- BaPd2Al3 [Cmcm], Au substituting for Pd, 1 in 8: LAK density of states within about 0.4 eV of the Fermi energy 0.393 states/eV per atom
- Sc2Pd2Ag [#127], point defect Ni_Pd, site fraction 1/12: PBEsol density of states within about 0.4 eV of the Fermi energy 0.682 states/eV per atom
- BaPdGa6 [#123], point defect Ga_Pd^{0}, periodic cell with 32 atoms: r2SCAN density of states within about 0.4 eV of the Fermi energy 0.265 states/eV per atom
- Hf7C2N5 [#139]: rMS-RPBEl density of states within about 0.4 eV of the Fermi energy 0.239 states/eV per atom
- Ag2CuSnS4 [#42]: LDA density of states within about 0.4 eV of the Fermi energy 0.472 states/eV per atom
- MgAuSb [I-4m2], Te substituting for Sb, under -2% of biaxial strain in the (001) plane, 1 in 8: HSE06 density of states within about 0.4 eV of the Fermi energy 0.167 states/eV per atom
- V3Mo8 [#12], point defect Cr_V (site 2 of 2), site fraction 1/9: HSE06 density of states within about 0.4 eV of the Fermi energy 0.433 states/eV per atom
- Hf2TiNbSi8 [#6], point defect Zr_Hf (site 1 of 2), site fraction 1/4: PBEsol density of states within about 0.4 eV of the Fermi energy 0.365 states/eV per atom